Computed values

formula; space group; case; functional; remark; result
Ag2 Cs3 K1 P2; #6; -; r²SCAN+D3(BJ)-ATM; -; lowest ω_opt(Γ) (< 0 if imaginary) 45.67 cm-1
Al3 La1 Pd2; #63; -; r2SCAN meta-GGA; -; Fermi-level density of states 0.44 per eV per atom
Bi1 Ga2 P1; #122; -; r²SCAN+rVV10; -; "Ga-site Vzz -2.97 ×10²¹ V/m²; asymmetry parameter η of the Ga EFG tensor 0.70; magnitude of the Ga quadrupole coupling constant 12.3 MHz; highest nuclear quadrupole resonance frequency of gallium 6.64 MHz; Bi-site Vzz -1.89 ×10²¹ V/m²; asymmetry parameter η of the Bi EFG tensor 0.00"
Nb1 W1; #227; -2% uniaxial strain along [001]; r2SCAN meta-GGA; -; theoretical VBM–CBM gap 0.0 eV
O9 Sr3 W2; #5; -; r²SCANh; -; theoretical VBM–CBM gap 4.1 eV
FeB-type titanium monoboride; -; at 600 K; r2SCAN meta-GGA; -; "ω at 50% κph accumulation 150 cm-1; ω at 90% κph accumulation 235 cm-1"
Ta₂Si (ditantalum silicide); #140; +2.4% uniaxial strain along [100], other dimensions held; r2SCAN meta-GGA; -; "mean nearest-neighbor separation 2.609 Å; minimum first-shell coordination distance d_min of Si 2.522 Å; longest Si bond length in the first coordination shell 2.656 Å"
Ba2 In1 O6 W1; #225; -; optPBE-vdW; -; bulk modulus K 144 GPa
orthorhombic nickel monogermanide; -; -2% uniaxial strain along [001]; PET-OMAD-S (machine-learned potential); -; lowest ω_opt(Γ) (< 0 if imaginary) 105.8 cm-1
O5 Sc2 Sn1; #36; -; TM; doubtful: it includes the strain energy of another functional's geometry; ΔHf -2.8 eV atom⁻¹
Nb5 Ru1; #12; -; r2SCAN meta-GGA; -; mean density of states in a window of roughly ±0.4 eV centred on EF 0.710 states/eV per atom
2H-niobium(IV) sulfide; -; -; DFT-LDA; -; mean density of states in a window of roughly ±0.2 eV centred on EF 0.911 states/eV per atom